Q: What does DFT-r2SCAN give for Rh2Pt5 [No. 12]?
A: The volume is 14.9 Å³/atom.